Simulation summary

VAlO3(100) surface (space group P21/m), film 14.7 angstroms in thickness
functional: r²SCAN+D3(BJ)
remark: not the ground state
maximum local spin moment: 1.692 Bohr magnetons